Ho3GaS6 (Cmc21); r²SCAN; nearest neighbours (Ga–S): 2.26 Å; nearest neighbours (Ho–S): 2.66 Å
VCr2Mn3 (P4/mmm); r²SCAN; nearest neighbours (V–Mn): 2.60 Å; nearest neighbours (Cr–Mn): 2.63 Å
half-Heusler NiSbSc; r²SCAN; nearest neighbours (Ni–Sb): 2.63 Å; nearest neighbours (Sc–Ni): 2.63 Å
AuPd3Zn6 (P21/m, monoclinic); r²SCAN; nearest neighbours (Pd–Zn): 2.60 Å; nearest neighbours (Au–Zn): 2.64 Å; nearest neighbours (Zn–Zn): 2.66 Å
double perovskite O6SbSr2Tm; r²SCAN; nearest neighbours (Sb–O): 1.99 Å; nearest neighbours (Tm–O): 2.19 Å; nearest neighbours (Sr–O): 2.54 Å
MgO7P2Sn (P-1, triclinic); r²SCAN; nearest neighbours (P–O): 1.51 Å; nearest neighbours (Mg–O): 1.97 Å; nearest neighbours (Sn–O): 2.19 Å
CaMgRh4 (F-43m, cubic); r²SCAN; nearest neighbours (Rh–Rh): 2.60 Å; nearest neighbours (Ca–Rh): 3.06 Å; nearest neighbours (Mg–Rh): 3.06 Å
C16H16S2 (P21/c, monoclinic); r2SCAN+rVV10; nearest neighbours (C–H): 1.08 Å; nearest neighbours (C–C): 1.36 Å; nearest neighbours (C–S): 1.77 Å